DFT (LDA) run on Nb4Te3SSe4, freestanding sheet finished: ΔH_f = -0.69 eV per atom
DFT (PBE) run on AuPd2AgSn2 [P-3m1] (remark: doubtful: it includes the strain energy of another functional's geometry) finished: ΔH_f = -0.27 eV per atom
r2SCAN+D4 run on Ge2AsP [Pnma] finished: ΔH_f = -0.02 eV per atom
DFT (PBE) run on rubidium tetrafluoroaluminate [I4_1/a] finished: ΔH_f = -3.32 eV per atom
r2SCAN+D4 run on SiH2Cl2 [Cmcm] finished: ΔH_f = -0.75 eV per atom
vdW-DF-cx run on ScVI6 [P-31m] finished: ΔH_f = -1.35 eV per atom
optB88-vdW run on Y3TlZn2 [P-3m1] finished: ΔH_f = -0.38 eV per atom
r2SCAN+D4 run on CuTeSeCl [P21/c] finished: ΔH_f = -0.39 eV per atom
r2SCAN+rVV10 run on CsInF3 [Fm-3m] finished: ΔH_f = -2.77 eV per atom
DFT (r2SCAN) run on RbKPbBr4 [Imma] finished: ΔH_f = -1.57 eV per atom
DFT (r2SCAN) run on Pd3Bi [Pmmn] finished: ΔH_f = -0.24 eV per atom
DFT (LDA) run on CdBeSeTe [P3m1] finished: ΔH_f = -0.33 eV per atom
DFT (r2SCAN) run on LiSc2Os [Fm-3m] finished: ΔH_f = -0.32 eV per atom
DFT (r2SCAN) run on Ca2IrSi2 [C2/c] finished: ΔH_f = -0.73 eV per atom
vdW-DF run on ordered LiI0.25Br0.75 [Pm-3m] (remark: doubtful: it includes the strain energy of another functional's geometry) finished: ΔH_f = -1.71 eV per atom
DFT (r2SCAN) run on Na2BrO(ClO2) [Pm] finished: ΔH_f = -0.75 eV per atom
DFT (LDA) run on Ga3Pt [Pm-3n] finished: ΔH_f = -0.29 eV per atom
DFT (r2SCAN) run on LaCoIn5 [P4/mmm] finished: ΔH_f = -0.33 eV per atom
DFT (r2SCAN) run on marcasite-type osmium diphosphide [Pnnm] finished: ΔH_f = -0.61 eV per atom [expt.: formation enthalpy -31.5 kcal/mol (298 K)]
DFT (r2SCAN) run on NH4NiBr3 [I4/mcm] finished: ΔH_f = -0.58 eV per atom
PET-MAD-S 1.6 (machine-learned potential) run on Al3N2P [P3m1] finished: ΔH_f = -1.03 eV per atom
DFT (PBE) run on anatase titania [I4_1/amd] (remark: doubtful: it includes the strain energy of another functional's geometry) finished: ΔH_f = -3.02 eV per atom [expt.: formation enthalpy -938.7 kJ/mol, or -3.243 eV/atom (anatase, 298.15 K)]
DFT (r2SCAN) run on PaNiSb2 [P4/nmm] finished: ΔH_f = -0.58 eV per atom
DFT (PBE) run on K2NiO2 [I4/mmm] finished: ΔH_f = -1.17 eV per atom